Within the study of a defect (r2SCAN, against HSE06's band edges), Na in an interstitial position in AlSiCN (P3m1) is found to have an E$_{form}$ (mid-gap Fermi level, growth conditions favoring the defect) of 4.99 eV and an interstitial formation energy at mid-gap (elemental reference) of 4.99 eV.
A Ni-for-In substitution in luzonite-type In$_{0.75}$Ga$_{0.25}$As (P$\bar{4}$3m) was studied in the study of a defect (r2SCAN+rVV10, against HSE06's band edges), where its E$_{form}$ (mid-gap Fermi level, growth conditions favoring the defect) equals 1.61 eV.